Crystal & Symmetry & Theory & Energy above the convex hull [meV per atom] & Energy of cohesion [eV per atom] & Total density of states (TDOS) at E$_{F}$ [per eV per atom] & Bare electronic specific heat coefficient γ [mJ/(mol K²)] & ρ [g/cm3] & Formation energy with SOC [eV per atom] \\
\hline
orthorhombic LaPt$_{2}$Y$_{3}$ & Pmc2$_{1}$, no. 26 & DFT (r2SCAN) & 11 & 5.58 & 0.86 & 12.18 & 8.45 & -0.960 \\
tetragonal Co$_{2}$PtRh & I4/mmm, no. 139 & DFT (r2SCAN) & 22 & 5.21 & 0.73 & 6.88 & 13.18 & -0.066 \\